Computed values

When Cs₂Na₃Cl₅ (Immm, no. 71) is calculated with r2SCAN+rVV10, the unit cell volume is 607.0 Å³ and the number of formula units Z is 2.
We ran rev-vdW-DF2 on PtBrCl (Cc, no. 9) and found that its cell volume is 302.8 Å³, its number of formula units Z is 4 and its volume per atom is 25.23 Å³.
We ran r²SCAN on Ba₂C (C2/m, no. 12) and found that its cell volume is 238.5 Å³ and its number of formula units Z is 2.
When Zn₅S₃TeSe (P1, no. 1) is calculated with MACE-MPA-0 (machine-learned potential), the cell volume is 225.6 Å³, the number of formula units Z is 1 and the volume per atom is 22.56 Å³.
When YAg₃Se₃ (R3̄, no. 148) is calculated with HSEsol, the unit cell volume (hexagonal axes, 42 atoms) is 963.5 Å³.
When 1T-tantalum diselenide is calculated with PBE+D3(BJ), the unit-cell volume is 62.97 Å³ and the number of formula units Z is 1.
When Ca₃Mn₃Sn₂Ge (P6̄2m, no. 189) is calculated with r²SCAN, the volume of the conventional unit cell is 211.1 Å³ and the number of atoms in the cell is 9.
We ran MACE-MPA-0 (machine-learned potential) on Al₅BN₆ (P3m1, no. 156) and found that its unit cell volume (Z = 1) is 119.1 Å³ and its volume per atom is 9.928 Å³.
When TiTaNb2C4 (P4/mmm) is calculated with r²SCAN, the cell volume V (Z = 1) is 87.69 Å³.
We ran GGA-PBE on RuZnB₄ (Pmm2, no. 25) and found that its conventional cell volume is 55.22 Å³ and its number of atoms in the cell is 6.
When C₁₄H₁₃BrClN₃O₃ (P1̄, no. 2) is calculated with r2SCAN+rVV10, the volume of the unit cell (Z = 2) is 714.0 Å³.
We ran GGA-PBE on Hf₂ZrGeO₈ (R3m, no. 160) and found that its volume of the unit cell (hexagonal axes) is 384.8 Å³ and its number of atoms in the cell is 36.
We ran r²SCAN on RbCuBr₃ (Pbcn, no. 60) and found that its volume of the unit cell (Z = 4) is 609.6 Å³ and its volume per atom is 30.48 Å³.
When TlBiZnCl₆ (P3̄1c, no. 163) is calculated with r2SCAN+rVV10, the unit-cell volume (Z = 2) is 530.8 Å³ and the volume per atom is 29.49 Å³.
When Rb₃K₂US₆ (C2/m, no. 12) is calculated with r2SCAN+rVV10, the unit cell volume (Z = 2) is 737.8 Å³.
When Pt6SnBi (P4mm) is calculated with r²SCAN, the unit cell volume (Z = 3) is 427.9 Å³.
When monoclinic HfO2 (P21/c) is calculated with GGA-PBEsol, the conventional cell volume (Z = 4) is 136.2 Å³.
When In₄N₃Sb (Pmm2, no. 25) is calculated with GGA-PBE, the conventional cell volume is 156.8 Å³, the number of atoms in the cell is 8 and the volume per atom is 19.60 Å³.
We ran r2SCAN+D3(BJ)-ATM on CdZn₂Te₃ (I4̄m2, no. 119) and found that its unit cell volume is 363.2 Å³ and its number of formula units Z is 2.
When Ba₃SiTeS₄ (I4/mcm, no. 140) is calculated with HSEsol, the cell volume V (Z = 4) is 1025 Å³.
When Nb₅Bi₄ (I4/m, no. 87) is calculated with r²SCAN, the volume of the unit cell is 412.9 Å³ and the number of atoms in the cell is 18.
When SrSn2As2 (R-3m) is calculated with HSE, the cell volume V (hexagonal axes) is 419.4 Å³, the number of formula units Z is 3 and the volume per atom is 27.96 Å³.
When ZnSiCl₆ (P3̄, no. 147) is calculated with PET-MAD-S 1.6 (machine-learned potential), the unit-cell volume (Z = 3) is 551.9 Å³.
When Sc₂TeSe (P3m1, no. 156) is calculated with r2SCAN+D3(BJ), the conventional cell volume is 295.6 Å³, the number of formula units Z is 3 and the volume per atom is 24.63 Å³.
When Rb3LaSc2Se6 (C2/m) is calculated with r2SCAN+rVV10, the conventional cell volume (Z = 2) is 703.7 Å³.
We ran r²SCAN on TaW2N3 (Cm) and found that its cell volume V is 125.2 Å³ and its number of formula units Z is 2.
When MnScN2 (I41/amd) is calculated with HSE, the cell volume is 338.2 Å³ and the number of atoms in the cell is 32.
When CsKNb2N4 (F-43m) is calculated with r²SCAN, the volume of the unit cell is 696.6 Å³ and the number of atoms in the cell is 32.
We ran r²SCAN on ordered La₄ScSbSe₀.₅S₁.₅ (C2/m, no. 12) and found that its cell volume (32 atoms) is 960.0 Å³.
We ran rSCAN on BiAlO₃ (R3m, no. 160) and found that its unit cell volume (hexagonal axes, 30 atoms) is 383.5 Å³.
We ran AM05 on TiPtSi (P6̄2m, no. 189) and found that its volume of the unit cell is 130.7 Å³, its number of formula units Z is 3 and its volume per atom is 14.52 Å³.
We ran MACE-MPA-0 (machine-learned potential) on LiMg₂P₂ (I4/mmm, no. 139) and found that its volume of the conventional unit cell is 190.0 Å³ and its number of atoms in the cell is 10.